First-principles data

- NbP4Ta3 (Imm2, No. 44): PET-OMat-S (machine-learned potential) volume of the conventional unit cell 256.0 Å³, number of formula units Z 2, volume per atom 16.00 Å³
- GeHgNa2Se4 (I-42m, No. 121): hybrid DFT (HSE06) volume of the conventional unit cell 397.8 Å³, number of atoms in the cell 16, volume per atom 24.86 Å³
- InGaSTe (R3m): r²SCAN+D3(BJ)-ATM+SOC volume of the conventional unit cell (hexagonal axes) 344.0 Å³, number of formula units Z 3
- NZr (Immm, No. 71): DFT-PBEsol volume of the conventional unit cell (4 atoms) 47.23 Å³, volume per atom 11.81 Å³